Simulation summary

K2HfCl4Br2 (space group I4/m, no. 87); PET-OMAD-S (machine-learned potential); volume of the conventional unit cell 524.9 Å³; number of atoms in the cell 18; volume per atom 29.16 Å³
Ru2IrO6 (space group P-3m1, no. 164); DFT (r2SCAN); volume of the conventional unit cell 84.93 Å³; number of formula units Z 1
BaPb2Br5Cl (space group Cm, no. 8); DFT (r2SCAN); volume of the conventional unit cell (Z = 2) 656.5 Å³
Sc5Co2In4 (space group Pbam, no. 55); SevenNet-l3i5 (machine-learned potential); volume of the conventional unit cell (Z = 2) 438.9 Å³; volume per atom 19.95 Å³
C14H12N2O4 (space group P-1, no. 2); rVV10; volume of the conventional unit cell (Z = 1) 295.8 Å³
Sn (space group Fm-3m, no. 225); DFT (PBEsol); volume of the conventional unit cell 105.7 Å³; number of atoms in the cell 4
fluorite-type PdH2; DFT (r2SCAN); volume of the conventional unit cell 88.10 Å³; number of atoms in the cell 12; volume per atom 7.342 Å³
SbTeO (space group I4/mmm, no. 139); MACE-MPA-0 (machine-learned potential) (remark: doubtful: it relaxed to a cell whose proportions differ from the given one's by over 8%); volume of the conventional unit cell 282.1 Å³; number of atoms in the cell 12
VPt4 (space group C2/m); DFT (PBEsol); volume of the conventional unit cell 145.3 Å³; number of formula units Z 2
ZrPtS4 (space group P2/m, no. 10); vdW-DF-cx; volume of the conventional unit cell 117.8 Å³; number of formula units Z 1
AgCuS (space group P63/mmc, no. 194); HSE03; volume of the conventional unit cell (Z = 2) 100.8 Å³; volume per atom 16.81 Å³
Sc2Ti2N3 (space group C2/m, no. 12); DFT (r2SCAN); volume of the conventional unit cell (Z = 2) 167.9 Å³
BaPr2MnS5 (space group I4/mcm, no. 140); DFT (PBE); volume of the conventional unit cell 867.2 Å³; number of formula units Z 4
CaAg4F6 (space group P1, no. 1); DFT (r2SCAN); volume of the conventional unit cell 158.0 Å³; number of formula units Z 1
KNaZnGe (space group Pmmn, no. 59); r2SCAN+rVV10; volume of the conventional unit cell 426.4 Å³; number of atoms in the cell 16
Ta2RuB2 (space group P4/mbm, no. 127); DFT (r2SCAN); volume of the conventional unit cell (Z = 2) 117.7 Å³
TaPd7 (space group Fm-3m, no. 225); DFT (r2SCAN); volume of the conventional unit cell (Z = 4) 484.1 Å³; volume per atom 15.13 Å³
Ga3AlBSb5 (space group R3m); BEEF-vdW; volume of the conventional unit cell (hexagonal axes, Z = 3) 844.9 Å³
zinc-blende CuCl; DFT (LDA); volume of the conventional unit cell 140.8 Å³; number of atoms in the cell 8
KMgPCl6 (space group P312); DFT (PBEsol); volume of the conventional unit cell (Z = 1) 241.9 Å³
Sc8Se6Te5S (space group Pm, no. 6); r2SCAN+D3(BJ); volume of the conventional unit cell (20 atoms) 527.0 Å³; volume per atom 26.35 Å³
Al3BAs4 (space group Amm2); DFT (PBEsol); volume of the conventional unit cell 326.8 Å³; number of formula units Z 2
SrCoSO (space group Cmcm); DFT (PBE) (remark: not the ground state); volume of the conventional unit cell 276.9 Å³; number of atoms in the cell 16
TaPd2Cu (space group Fmmm, no. 69); MACE-MPA-0 (machine-learned potential); volume of the conventional unit cell 237.9 Å³; number of atoms in the cell 16